Calculated properties

r2SCAN meta-GGA run on SrTcO3 [Pnma] finished: modulus of rigidity (G) = 80.0 GPa, Young's modulus = 210 GPa, Poisson ratio (ν) = 0.31, density ρ = 6.27 g/cm^3, bulk modulus of elasticity = 187 GPa, universal anisotropic index = 0.10
r²SCAN+rVV10 run on Y8BTe4S3 [R-3m] finished: modulus of rigidity (G) = 51.2 GPa, Young's modulus = 126 GPa, Poisson ratio (ν) = 0.23, density ρ = 5.59 g/cm^3, bulk modulus of elasticity = 78.5 GPa, universal anisotropic index = 0.65
r²SCAN+rVV10 run on BaAsS2 [P2_1/c] finished: modulus of rigidity (G) = 15.5 GPa, Young's modulus = 40.4 GPa, Poisson ratio (ν) = 0.30, density ρ = 4.15 g/cm^3, bulk modulus of elasticity = 32.6 GPa, universal anisotropic index = 0.68
r2SCAN meta-GGA run on HfTi2Mo3C6 [P6322] finished: modulus of rigidity (G) = 213 GPa, Young's modulus = 520 GPa
r2SCAN meta-GGA run on RhPdAs [P-62m] finished: modulus of rigidity (G) = 54.8 GPa, Young's modulus = 150 GPa, Poisson ratio (ν) = 0.37, density ρ = 10.6 g/cm^3, bulk modulus of elasticity = 188 GPa, universal anisotropic index = 0.50
r²SCAN+U run on NiTaO4 [I4_1md] finished: modulus of rigidity (G) = 90.8 GPa, Young's modulus = 235 GPa, Poisson ratio (ν) = 0.29, density ρ = 7.83 g/cm^3, bulk modulus of elasticity = 188 GPa, universal anisotropic index = 1.4
r2SCAN meta-GGA run on MgNi2Sn4 [R-3m] finished: modulus of rigidity (G) = 42.2 GPa, Young's modulus = 107 GPa, Poisson ratio (ν) = 0.27, density ρ = 7.13 g/cm^3, bulk modulus of elasticity = 76.0 GPa, universal anisotropic index = 0.18
r2SCAN meta-GGA run on NbNiB2 [Pnma] finished: modulus of rigidity (G) = 188 GPa, Young's modulus = 463 GPa, Poisson ratio (ν) = 0.23, density ρ = 7.52 g/cm^3, bulk modulus of elasticity = 286 GPa, universal anisotropic index = 0.14
r2SCAN meta-GGA run on BaCr4S7 [P21/c] finished: modulus of rigidity (G) = 35.7 GPa, Young's modulus = 90.0 GPa, Poisson ratio (ν) = 0.26, density ρ = 4.10 g/cm^3, bulk modulus of elasticity = 62.5 GPa, universal anisotropic index = 0.96
r²SCAN+rVV10 run on Ba4InP4 [P42/nmc] finished: modulus of rigidity (G) = 16.6 GPa, Young's modulus = 44.2 GPa, Poisson ratio (ν) = 0.33, density ρ = 4.43 g/cm^3, bulk modulus of elasticity = 42.9 GPa, universal anisotropic index = 0.31
r²SCAN+rVV10 run on C5H9N3 [P2_1/c] finished: modulus of rigidity (G) = 9.3 GPa, Young's modulus = 23.2 GPa, Poisson ratio (ν) = 0.25, density ρ = 1.48 g/cm^3, bulk modulus of elasticity = 14.8 GPa, universal anisotropic index = 2.0
r²SCAN+rVV10 run on Tl2S5 [P212121] finished: modulus of rigidity (G) = 7.9 GPa, Young's modulus = 20.8 GPa, Poisson ratio (ν) = 0.32, density ρ = 5.25 g/cm^3, bulk modulus of elasticity = 19.7 GPa, universal anisotropic index = 0.26 [experiment: density = 5.18 g/cm³ (single crystal, directly measured density)]